B₂SeS₂ in No. 122 by r2SCAN+rVV10 -> conventional cell volume 1537 Å³, number of atoms in the cell 80